r2SCAN+D3(BJ) gives LiHgBr3 (space group C2/m) (-0.5% biaxial strain in the (001) plane) a volume of 28.7 Å³ per atom.
PET-OMat-S (machine-learned potential) predicts that RhCd (space group P213) has a volume of 17.5 Å³ per atom.